Simulation summary

r²SCAN predicts that Sr2Bi2O5 in Pnma has an RMS atomic displacement (O, a axis, 298 K) of 0.118 Å, an rms vibrational amplitude of O in the b direction at 298 K of 0.112 Å and an rms displacement of O along c at 298 K of 0.110 Å. r²SCAN predicts that Hf2Pd2InSb in I-42d (remark: signs depend on the cell's orientation) has an e14 of -0.12 C/m2 and an e36 of -0.11 C/m2. r2SCAN+rVV10 gives P-3m1 MgCl2(0001) on Fm-3m PbSe(100) a work of separation of 0.242 J m⁻², a minimum distance across the interface d_min of 3.73 Å and an interface dipole (ID) of -0.162 eV. GGA-PBEsol gives Zr₂InC MAX phase in P6₃/mmc a ΔHf of -0.8 eV per atom. r2SCAN+rVV10 predicts that amorphous Hf₀.₅₄Zr₀.₂₇Y₀.₁Si₀.₀₉O₁.₉₅ (remark: a learned potential made the glass) has an amorphous limit of thermal conductivity (Cahill–Pohl) at 300 K of 0.95 W m⁻¹ K⁻¹, a Cahill-Pohl minimum thermal conductivity at high temperature of 1.1 W m⁻¹ K⁻¹, a longitudinal speed of sound of 5.10 km s⁻¹ and a shear wave speed of 2.64 km s⁻¹. r2SCAN+U gives CsBaCrF₆ in Imma an electron mass parallel to the a-axis of 0.74 m₀, an effective electron mass in the c direction of 12 m₀ and an electron effective mass me* along the b direction of 17 m₀. PBE0 gives Nᵢ–Ta_{Hf} in baddeleyite-type hafnia (remark: Ta_Hf–N_i can rearrange into a lower defect; N_i(-3) can rearrange into a lower defect; the host may rearrange around N_i(-3); N_i can rearrange into a lower defect) an Eb (> 0 is attractive) for Ta_{Hf}⁰ + Nᵢ³⁻ → (Ta_{Hf}–Nᵢ)³⁻ of 0.36 eV and an Eb (> 0 is attractive) for Ta_{Hf}⁻ + Nᵢ³⁻ → (Ta_{Hf}–Nᵢ)⁴⁻ of -0.12 eV. r2SCAN+rVV10 gives Rb2LaThS4 in P2/m a bare plasma frequency ωpl of 2.19 eV, a root-mean-square Fermi velocity of 3.19 ×10⁵ m/s, a product of electrical resistivity ρ and carrier mean free path λ of 33.8 ×10⁻¹⁶ Ω m², a lowest plasma frequency ωp of 1.86 eV, a largest principal plasma frequency of 2.41 eV and a ρλ product along the best axis of 29.1 ×10⁻¹⁶ Ω m². r2SCAN+rVV10 shifted to the HSE06 gap predicts that Cs₄Pa₃US₁₂ in Im-3m has a direct absorption coefficient at 589 nm of 10 per μm and a theoretical maximum power conversion efficiency of a 0.5 μm thick solar cell from direct absorption of 27.6 %. r2SCAN+U+rVV10 gives TiCO3 in P21 a density of 3.13 g/cc, a decomposition energy ΔEd (compound minus competing phases) of 48 meV/atom and an electronic density of states at the Fermi level N(EF) of 0.02 per eV per atom. r²SCAN gives Cr₈Mn in I4/mmm (remark: metallic, and in good metals electrons carry most of the heat) a B/G ratio of 0.75, a longitudinal wave velocity of 5.82 km s⁻¹, a transverse elastic wave velocity vt of 4.03 km s⁻¹, a Debye sound velocity vD of 4.39 km s⁻¹, a Debye temperature TD of 553 K and a minimum lattice contribution to the thermal conductivity of 1.4 W m⁻¹ K⁻¹. optB88-vdW predicts that Mg₃ZnPb₂S₄Se₂ in P1 (ε_biax = -1.5% in the (001) plane) has a calculated E_gap of 1.9 eV. r2SCAN + SOC gives holes in Cd₂Ge₂AsP₃ in C2 (remark: The undoped crystal's own electrons and holes change the coefficient by 10 μV/K or more up to 10¹⁸ per cm³ at 900 K, and the second set's often at heavier doping and lower temperature too. Those values hang on the gap, and on giving electrons and holes the same relaxation time. r2SCAN usually makes a gap too narrow. HSE06 gives these bands a gap of 1.34 eV) a Seebeck coefficient S at T = 900 K and doping concentration 1e+18 cm⁻³ of 629 μV K⁻¹, a Seebeck coefficient S at T = 900 K and doping concentration 1e+19 cm⁻³ of 447 μV K⁻¹, a Seebeck coefficient S at T = 900 K and doping concentration 1e+20 cm⁻³ of 266 μV K⁻¹ and a Seebeck coefficient S at T = 900 K and doping concentration 1e+21 cm⁻³ of 125 μV K⁻¹. r²SCAN gives La₃YO₆ in R-3 a highest polar LO phonon frequency of 566 cm-1. r2SCAN, from the Fermi surface gives Ir4GeSi3 in Pm a direction-averaged plasma frequency of 4.31 eV. r2SCAN+rVV10 with HSE06 band edges predicts that the 1L-WSe₂/Zr (0001) interface (remark: this method failed a lab check: a barrier's change between two contacts, against spectra) has an n-type Schottky barrier height of 0.594 eV and a p-type Schottky barrier height of 1.155 eV. r²SCAN gives the Mössbauer signal from 119Sn nuclei in Y₂MgSnC in P4/mmm a tin isomer shift referenced to SnO₂ or CaSnO₃ of 1.75 mm/s, a nuclear quadrupole splitting of Sn of 0.33 mm/s, an electric field gradient Vzz at Sn of -4.04 ×10²¹ V/m² and an electric field gradient asymmetry η at the tin nucleus of 0.00. r2SCAN with HSE06 band edges predicts that the V/CdZnTe₂ (110) interface (remark: this method failed a lab check: a barrier's change between two contacts on one III–V crystal; this method failed a lab check: a barrier's change between two nitrides or other such compounds on Si or Ge) has an n-type Schottky barrier height of 0.274 eV and a p-type Schottky barrier height of 1.20 eV. r²SCAN gives La₈YIn₂ in Immm a density of states at the Fermi energy of 1.12 per eV per atom. HSE predicts that the point defect Teᵢ in CaTe₂O₅ in P2₁/c has an ε(2-/-) − Ev of 3.14 eV and an Ec − ε(2-/-) of 1.57 eV. r²SCAN gives Ba₃CaPd₈ in R3m a volume per atom of 21 A^3/atom. optB88-vdW predicts that Pb6S2Se3Te in C2/m (remark: doubtful: it includes the strain energy of another functional's geometry) has a ΔHf of -0.6 eV per atom. GGA-PBEsol gives TlIrTe2 in P-3m1 a lowest zone-center optical phonon frequency (negative if imaginary) of 36.27 cm-1. r²SCAN predicts that tetragonal niobyl phosphate (001) (O (out of NbO) termination above Nb (out of NbO) and 4 O) has an occupied surface-state energy referenced to the valence band top of 0.17 eV, a lowest empty surface level below the bottom of the conduction band of 0.14 eV and a mean in-plane tensile surface stress of 0.9 N/m. r²SCAN predicts that La₂ScCrS₆ in P2₁/c has a one-dimensional rms displacement of La atoms at 298 K of 0.093 Å, a one-dimensional rms displacement of Sc atoms at 298 K of 0.084 Å, a one-dimensional rms displacement of Cr atoms at 298 K of 0.076 Å and a one-dimensional rms displacement of S atoms at 298 K of 0.091 Å. r2SCAN+rVV10 gives C₁₂H₁₄N₂O in P-1 a number of electrons in occupied 2p states per C atom of 2.7, a band center ε_2p − E_VBM of occupied C states of -5.00 eV, a number of electrons in occupied 1s states per H atom of 0.6, a band center ε_1s − E_VBM of occupied H states of -5.30 eV, a number of electrons in occupied 2p states per O atom of 4.6 and a band center ε_2p − E_VBM of occupied O states of -4.46 eV. r²SCAN gives K₂NaNpO₄ in P2/m a ΔHf of -2.5 eV per atom. r2SCAN+U gives CdNiSi₂O₆ in C2/c a volume per atom of 11 A^3/atom. r2SCAN+rVV10 gives BiSn₄Se₇ in Cm a Bi 6s PDOS at EF (states/eV/Bi atom) of 0.047, a Bi 6p PDOS at EF (states/eV/Bi atom) of 0.24, a Sn 5s PDOS at EF (states/eV/Sn atom) of 0.29, a Sn 5p PDOS at EF (states/eV/Sn atom) of 0.066 and a Se 4p PDOS at EF (states/eV/Se atom) of 0.37. r2SCAN with HSE06 band edges gives the point defect V_{Li} in LiGeBO₄ in I-4 (remark: further charges may be stable) an acceptor ionization energy (-/0) of 1.90 eV and an Ec − ε(-/0) of 4.89 eV. r2SCAN+U shifted to the HSE06 gap gives BaLuFe₄O₇ in P2₁ a calculated blueshift of the absorption onset from the bandgap of 0.03 eV, a direct absorption onset at α = 10 μm⁻¹ of 2.60 eV, a direct absorption coefficient at 589 nm of 0.00 per μm and a theoretical maximum power conversion efficiency of a 0.5 μm thick solar cell from direct absorption of 14.6 %. r2SCAN+rVV10 predicts that amorphous Ge₀.₃As₀.₃₉Se₀.₃₁ (remark: a learned potential made the glass) has an ion-clamped dielectric constant of 11.8 and an ε(0) of 18.2.